DFT results

compound & symmetry & theory & result \\
\hline
Ag5 Ca2 Ga3 & Cmc2$_{1}$ & r2SCAN & energy above the convex hull 76 meV atom⁻¹; atomization energy per atom 2.95 eV atom⁻¹; Fermi-level density of states 0.37 per eV per atom; γ$_{bare}$ 8.7 mJ/(mol K²); D$_{calc}$ 6.91 g/cm3 \\
Au5 Cu3 & Cmmm & r2SCAN & energy above the convex hull 15 meV atom⁻¹; atomization energy per atom 3.63 eV atom⁻¹; Fermi-level density of states 0.28 per eV per atom; γ$_{bare}$ 5.28 mJ/(mol K²); D$_{calc}$ 15.87 g/cm3; formation energy per atom including spin-orbit coupling -0.046 eV atom⁻¹ \\